Calculated properties

r2SCAN+DMFT at 600 K with J = 0.68 eV and a fixed double counting, paramagnetic, with an assumed rate for phonons predicts that Ga3Fe5 [#139] (j: 0.68, double counting: fixed, bands: r2scan, kelvin: 600) has a ρ (paramagnetic, DMFT, T = 600 K) of 112 μΩ cm and a paramagnetic DMFT Seebeck coefficient at 600 K of 13 μV/K.